r2SCAN with spin–orbit coupling run on AgMg₂AlTe₄ in I4̄2m, electrons in the conduction band finished: maximum S²σ/τ at 300 K for abs(S) ≥ 100 μV/K = 1.6 ×10¹⁰ W/(m K² s), maximum S²σ/τ at 600 K for abs(S) ≥ 100 μV/K = 37 ×10¹⁰ W/(m K² s)